First-principles data

Compound & Symmetry & Functional & Remark & Result \\
\hline
LaSiO$_{2}$N & P4/mmm & HSE06 & - & unit cell volume (5 atoms) 51.25 Å³ \\
BaSnPCl & R3m & PET-OMat-S (machine-learned potential) & - & volume of the unit cell (hexagonal axes) 408.9 Å³; number of formula units Z 3 \\
Co$_{3}$Fe & C2/m & MACE-MPA-0 (machine-learned potential) & - & conventional cell volume (8 atoms) 89.72 Å³ \\
Ta6MoW4Ir & Imm2 & HSE06 & - & unit cell volume 397.6 Å³; number of formula units Z 2 \\
InAlO$_{3}$ & C2/m & rVV10 & - & conventional cell volume (20 atoms) 240.2 Å³ \\
Ag2FeCuP2O8 & P-4 & HSE06 & doubtful: it relaxed to a cell whose proportions differ from the given one's by over 8% & unit cell volume (14 atoms) 197.4 Å³ \\
SrIrGe$_{3}$ & Fmm2 & PET-MAD-S 1.6 (machine-learned potential) & - & volume of the unit cell 404.4 Å³; number of atoms in the cell 20 \\
Zr$_{3}$ReAl$_{3}$Si$_{2}$ & P$\bar{6}$2m & r²SCAN & - & cell volume 155.3 Å³; number of atoms in the cell 9 \\
Ga5PAs4 & I-4 & MACE-MPA-0 (machine-learned potential) & - & conventional cell volume 460.5 Å³; number of formula units Z 2 \\
A-type gadolinia & - & GGA-PBEsol & - & cell volume 69.38 Å³; number of formula units Z 1 \\
WIrRhAl & I4/mmm & GGA-PBEsol & - & unit cell volume (16 atoms) 222.4 Å³; volume per atom 13.90 Å³ \\
Hf$_{2}$B$_{3}$ & Cmcm & r²SCAN & - & cell volume 221.6 Å³; number of atoms in the cell 20 \\